Computed values

TPSS predicts that tetragonal nickel cobalt silicide (NiCoSi2) [P4/mmm, No. 123] has a unit-cell volume (4 atoms) of 42.66 Å³ and a volume per atom of 10.67 Å³.
PBE predicts that orthorhombic calcium aluminum fluoride (CaAlF5) [C222_1, No. 20] has a unit-cell volume (28 atoms) of 364.6 Å³.